DFT results

a-NbSiTeOx (Nb:Si:Te = 35:7:58)
functional: r2SCAN+rVV10
remark: a learned potential made the glass; this method failed its lab check; its conductivities tend to be low
Allen-Feldman thermal conductivity (100 K): 0.319 W/(m K)
Allen-Feldman thermal conductivity (150 K): 0.420 W/(m K)
Allen-Feldman thermal conductivity (200 K): 0.490 W/(m K)
Allen-Feldman thermal conductivity (250 K): 0.541 W/(m K)
Allen-Feldman thermal conductivity (400 K): 0.627 W/(m K)
Allen-Feldman thermal conductivity (500 K): 0.655 W/(m K)